Computed values

1. Sr(VO)2(AsO4)2 (P212121): r2SCAN+U band gap pressure coefficient -15.5 meV/GPa, calculated band-gap deformation potential dE_g/d ln V 1.34 eV, calculated direct-gap volume deformation potential aV 1.34 eV, d ln M/d ln V 0.41, bulk modulus (K) 86.5 GPa
2. ordered Sr0.25Ca0.75Ag (Pmm2): r2SCAN meta-GGA reflectivity for light of wavelength 450 nm 65 %, reflectivity for light of wavelength 550 nm 67 %, reflectivity for light of wavelength 633 nm 69 %, reflectivity for light of wavelength 650 nm 69 %
3. Cu2AuCl6 (C2/c): r2SCAN+U+rVV10 calculated SOC-corrected band gap 0.00 eV
4. LaCr3(BO3)4 (R32): r2SCAN+U stiffness matrix element C11 362 GPa, stiffness matrix element C12 175 GPa, stiffness matrix element C13 119 GPa, stiffness matrix element C33 209 GPa, stiffness matrix element C44 67.9 GPa, stiffness matrix element C14 39.8 GPa
5. cesium octahydrotriborate (Cmcm): r2SCAN meta-GGA band center of the strongest IR absorption 2505 cm^-1, absolute infrared intensity of the most intense band 583 km/mol, IR intensity summed over all modes 2659 km/mol, frequency of the highest polar LO mode 2567 cm^-1
6. LiNbO3-type MgTiO3 (R3c), -2% biaxial strain in the (0001) plane: HSE06 hybrid DFT calculated Eg (direct) 5.411 eV, hole effective mass mh* harmonically averaged over directions 1.710 m0, energy relative to the unstrained structure 10.62 meV atom⁻¹, average of the two in-plane principal stresses (tension taken as positive) -8.596 GPa [observed: unstrained MgTiO3 (R-3): band gap = 3.7 eV (298 K)]
7. NaCd2GaSe4 (I-4): GGA-PBEsol lowest zone-centre optic mode frequency (negative when imaginary) 40.54 cm^-1
8. zinc titanium nitride (I-42d), holes in the valence band: HSE06 + spin-orbit coupling S (300 K, doping 1e+18 cm⁻³) 614 μV/K, S (300 K, doping 1e+19 cm⁻³) 417 μV/K, S (300 K, doping 1e+20 cm⁻³) 226 μV/K, S (300 K, doping 1e+21 cm⁻³) 87 μV/K
9. hexagonal diamond Si (P63/mmc), B on Si's site, in the growth that favours it most: r2SCAN with HSE06 band edges formation energy in the 0 charge state with the Fermi level at the valence band maximum 1.08 eV, formation energy in the -1 charge state with the Fermi level at the valence band maximum 1.12 eV
10. ScAgZn2 (F-43m): HISS lowest zone-centre optic mode frequency (negative when imaginary) 118.4 cm^-1
11. Na3Tm2InSe6 (C2/m), sodium antisite on the thulium site (NaTm), in the growth that favours it most: r2SCAN+rVV10 with HSE06 band edges formation energy in the 0 charge state with the Fermi level at the valence band maximum 1.69 eV, formation energy in the -1 charge state with the Fermi level at the valence band maximum 1.70 eV, formation energy in the -2 charge state with the Fermi level at the valence band maximum 2.40 eV
12. AuAgF6 (P-3): SevenNet-l3i5+D3(BJ) (machine-learned potential) (remark: doubtful: it relaxed to a cell whose proportions differ from the given one's by over 8%) volume per atom 15.2 Å³ per atom